DFT results

DFT-PBEsol predicts that Fe2InGa3Se8 (space group C2) (no spin) has a density of states within about 0.4 eV of the Fermi level of 0.932 states/eV per atom and an energy relative to the ferromagnetic start of 963.1 meV per Fe atom.
r2SCAN+U predicts that K2PbNi(NO2)6 (space group Fm-3) has a bulk over shear modulus of 2.28, a longitudinal sound speed of 4.14 km/s, a transverse sound speed of 2.18 km/s, a mean sound speed of 2.44 km/s, a Debye temperature of 305 K and a minimum lattice thermal conductivity of 0.84 W/(m K).